[r2SCAN] orthorhombic RbKFeO2 in P212121, #19: magnetic moment per formula unit = 0.00 μB
[PBEsol] monoclinic Cr3Se4 in C2/m: magnetic moment per formula unit = 9.96 μB
[r2SCAN] monoclinic BaFe2Al2O7 in C2/c, #15: magnetic moment per formula unit = 0.00 μB
[HSE06] tetragonal NaLiS in P4/nmm, #129: magnetic moment per formula unit = 0.00 μB
[r2SCAN] monoclinic BaCr2O4 in P21/m, #11: magnetic moment per formula unit = 0.00 μB
[r2SCAN] orthorhombic YbSnGe in Cmcm, #63: magnetic moment per formula unit = 0.00 μB
[PBE+U] CdFeSi2O6 in C2/c (remark: another spin order may be lower): magnetic moment per formula unit = 4.0 μB
[r2SCAN] Rh2ZnB in Cmcm: magnetic moment per formula unit = 0.00 μB
[r2SCAN+rVV10] LiAuF4 in I4/mcm: magnetic moment per formula unit = 0.00 μB
[r2SCAN] tetragonal LaRuN2 in P4/mmm, #123: magnetic moment per formula unit = 0.00 μB
[r2SCAN+rVV10] Er2RhSi3 in Fddd (remark: 4f moments left out): magnetic moment per formula unit = 0.00 μB
[r2SCAN] trigonal MgAgNiF6 in P-31c, #163 (remark: another spin order may be lower): magnetic moment per formula unit = 3.00 μB
[r2SCAN] orthorhombic MnFe14Ge in Cmmm, #65: magnetic moment per formula unit = 39.4 μB
[r2SCAN+rVV10] scheelite-type PbWO4 in I41/a: magnetic moment per formula unit = 0.00 μB
[LDA] tetragonal FeN in I4/mmm, #139: magnetic moment per formula unit = 0.00 μB
[r2SCAN] triclinic In8Cr(PF6)7F6 in P1, #1 (remark: the magnetic order is undecided): magnetic moment per formula unit = 1.00 μB
[r2SCAN+rVV10] hexagonal Ga4SeS3 in P63/mmc, #194: magnetic moment per formula unit = 0.00 μB
[WC] HfTiMnRu in P4mm (remark: another spin order may be lower): magnetic moment per formula unit = 0.5 μB
[HSE06] rhombohedral TaNb2CrN4 in R3m, #160 (remark: another spin order may be lower): magnetic moment per formula unit = 2.81 μB
[r2SCAN+rVV10] tetragonal AgInS2: magnetic moment per formula unit = 0.00 μB
[PBE+U] monoclinic RbFe4O5F in C2/m, #12: magnetic moment per formula unit = 0.00 μB
[r2SCAN] cubic CaPtGe in P213, #198: magnetic moment per formula unit = 0.00 μB
[r2SCAN] trigonal TiMo3Sn2 in P3m1, #156: magnetic moment per formula unit = 0.00 μB
[PBE+rVV10L] hexagonal BaCoO3: magnetic moment per formula unit = 1.00 μB
[r2SCAN] monoclinic Lu2Co15Ru2 in Cm, #8: magnetic moment per formula unit = 28.04 μB
[r2SCAN] tetragonal Zr3GeO8 in I-42m, #121: magnetic moment per formula unit = 0.00 μB
[r2SCAN+rVV10] trigonal Mg2As2Te2S3 in P-3m1, #164: magnetic moment per formula unit = 0.00 μB
[rev-vdW-DF2] tetragonal BaCu2O2 in I41/amd, #141: magnetic moment per formula unit = 0.00 μB
[r2SCAN] BaIrF6 in R-3 (remark: the magnetic order is undecided): magnetic moment per formula unit = 1.00 μB
[r2SCAN] Mg2NiSn in P63/mmc: magnetic moment per formula unit = 0.00 μB
[r2SCAN+D3] monoclinic TaHS2 in Cm, #8: magnetic moment per formula unit = 0.00 μB
[r2SCAN] orthorhombic Mn3Sn2 in Pnma, #62: magnetic moment per formula unit = 10.65 μB